Computed values

NiIrSi₂ in Pmn2₁, orthorhombic by LDA => volume of the unit cell 103.3 Å³, number of atoms in the cell 8
W2SeSTe2 in Pm by rVV10 => volume of the unit cell 278.7 Å³, number of atoms in the cell 12, volume per atom 23.23 Å³